r2SCAN+U gives BiCu2La3O8 (P4mm, no. 99) a cell volume (Z = 1) of 199.4 Å³ and a volume per atom of 14.24 Å³. HISS gives NiAs-type ScTe (P6_3/mmc, no. 194) a cell volume (Z = 2) of 101.6 Å³. LDA gives delta-MoN (P6_3mc, no. 186) a cell volume V (16 atoms) of 155.3 Å³ and a volume per atom of 9.706 Å³. r2SCAN+rVV10 predicts that FeIMnSe2 (P2_1/m, no. 11) has a unit-cell volume (Z = 4) of 498.4 Å³ and a volume per atom of 24.92 Å³. r2SCAN+rVV10 gives InSc5Se12Sn3 (P3m1, no. 156) a unit cell volume of 530.2 Å³ and a number of formula units Z of 1. r2SCAN+rVV10 predicts that Mg3Se2Te (Cmcm, no. 63) has a unit cell volume of 1067 Å³ and a number of formula units Z of 8. PBEsol gives PPdSc (Pnma, no. 62) a unit-cell volume (12 atoms) of 183.8 Å³. RPBE predicts that Cu3KS2 (C2/m, no. 12) has a unit cell volume of 466.1 Å³ and a number of atoms in the cell of 24. HSEsol gives antiperovskite AlCLa3 a unit-cell volume (5 atoms) of 139.0 Å³ and a volume per atom of 27.79 Å³. HSE06 predicts that Ca3SiO (Pnma) has a unit cell volume of 418.4 Å³, a number of atoms in the cell of 20 and a volume per atom of 20.92 Å³. r2SCAN+U gives LiVSiO4 (Imma) a unit cell volume of 254.0 Å³ and a number of atoms in the cell of 28. r2SCAN predicts that perovskite CdCsF3 has a volume of the conventional unit cell (5 atoms) of 89.70 Å³.